Computed values

| Crystal | Theory | Remark | Result |
|---|---|---|---|
| P-6m2 GaSe(0001)/P63mc CdS(11-20) interface | r2SCAN+rVV10 with HSE06 band edges | - | valence band step from CdS to GaSe 0.950 eV; conduction band step from CdS to GaSe 0.539 eV |
| P41212 TeO2(101)/R-3m B(10-11) interface | r2SCAN+rVV10 with HSE06 band edges | - | valence band step from B to TeO2 -2.96 eV; conduction band step from B to TeO2 -0.886 eV |
| R-3m CdCN2(01-12)/R-3m RbNdS2(10-14) interface | r2SCAN+rVV10 with HSE06 band edges | 4f levels left out | valence band step from RbNdS2 to CdCN2 0.19 eV; conduction band step from RbNdS2 to CdCN2 0.71 eV |
| I-42d CdSiAs2(110)/I-42d ZnGeAs2(110) interface | r2SCAN+rVV10 with dielectric-dependent hybrid r2SCAN band edges | not checked against measurements | valence band step from ZnGeAs2 to CdSiAs2 -0.30 eV; conduction band step from ZnGeAs2 to CdSiAs2 0.27 eV |
| R-3m CuAlO2(01-12)/P-3m1 CaMg2Bi2(0001) interface | r2SCAN+rVV10 with HSE06 band edges | - | valence band step from CaMg2Bi2 to CuAlO2 -3.02 eV |
| P4/nmm ThOSe(001)/Fm-3m CaSe(100) interface | r2SCAN+rVV10 with HSE06 band edges | - | valence band step from CaSe to ThOSe 0.0209 eV; conduction band step from CaSe to ThOSe -1.51 eV |
| Fm-3m ZrO2(110)/Pm-3m CsBr(110) interface | r2SCAN+rVV10 with HSE06 band edges | - | valence band step from CsBr to ZrO2 0.538 eV; conduction band step from CsBr to ZrO2 -0.0330 eV |
| Ia-3 Tm2O3(110)/F-43m ZnS(110) interface | r2SCAN+rVV10 with HSE06 band edges | 4f levels left out | valence band step from ZnS to Tm2O3 -1.74 eV; conduction band step from ZnS to Tm2O3 0.496 eV |
| P-421m BaS3(101)/P-6m2 InSe(0001) interface | r2SCAN+rVV10 with HSE06 band edges | - | valence band step from InSe to BaS3 0.47 eV; conduction band step from InSe to BaS3 1.82 eV |
| F-43m InP(100)/Cmc21 Al4CO4(010) interface | r2SCAN+rVV10 with HSE06 band edges | - | valence band step from Al4CO4 to InP 2.90 eV; conduction band step from Al4CO4 to InP -0.931 eV |
| P-4m2 Ga2AsP(100) [zincblende (110)]/I-42d CuGaS2(101) interface | r2SCAN+rVV10 with HSE06 band edges | - | valence band step from CuGaS2 to Ga2AsP 0.420 eV; conduction band step from CuGaS2 to Ga2AsP -0.00346 eV |
| F-43m AlAs(110)/P-4m2 AlInP2(100) [zincblende (110)] interface, lattice match 3 | hybrid DFT (HSE06) | this method missed its lab check | valence band step from AlInP2 to AlAs 0.09 eV; conduction band step from AlInP2 to AlAs -0.12 eV |